Simulation summary

With r2SCAN+U, we obtain for NaScVF₆ (P4₂nm, No. 102) an electrons per atom (filled shells, Sc 3d) of 1.0, a band centre from the valence band top (filled shells, Sc 3d) of -6.91 eV, an electrons per atom (filled shells, V 3d) of 3.4, a band centre from the valence band top (filled shells, V 3d) of -0.69 eV, an electrons per atom (filled shells, F 2p) of 5.7 and a band centre from the valence band top (filled shells, F 2p) of -6.22 eV. With v2-sregTM, we obtain for CuF (I4/mmm) a net moment of 0.05 μB/atom. With r2SCAN + SOC, we obtain for conduction-band electrons in layered antiperovskite Na₄OI₂ a highest power factor over relaxation time (300 K) of 2.2 ×10¹⁰ W/(m K² s), a highest power factor over relaxation time (600 K) of 6.1 ×10¹⁰ W/(m K² s) and a highest power factor over relaxation time (900 K) of 11 ×10¹⁰ W/(m K² s). Calculations on MgZnCoF₆ (112̄0) (P3̄1c, No. 163) (top layer 3 F, then MgZnCo) with r2SCAN+U yield a tensile surface stress averaged over directions of 1.0 N/m.